Simulation summary

r2SCAN run on monoclinic Ag₄Au₃In in C2/m finished: Ag 4d PDOS at EF (states/eV/Ag atom) = 0.038, Au 5d PDOS at EF (states/eV/Au atom) = 0.087, In 5s PDOS at EF (states/eV/In atom) = 0.16, In 5p PDOS at EF (states/eV/In atom) = 0.34
r2SCAN run on monoclinic NbNi₆Zn₅ in P2/m finished: Nb 4d PDOS at EF (states/eV/Nb atom) = 0.95, Ni 3d PDOS at EF (states/eV/Ni atom) = 0.49, Zn 3d PDOS at EF (states/eV/Zn atom) = 0.009
r2SCAN run on monoclinic Rb₂K₃TeO₆ in C2/m finished: Te 5s PDOS at EF (states/eV/Te atom) = 0.00, Te 5p PDOS at EF (states/eV/Te atom) = 0.001, O 2p PDOS at EF (states/eV/O atom) = 1.56
r2SCAN run on Hf2TiP2 in P4/mbm finished: Hf 5d PDOS at EF (states/eV/Hf atom) = 0.29, Ti 3d PDOS at EF (states/eV/Ti atom) = 0.76, P 3p PDOS at EF (states/eV/P atom) = 0.068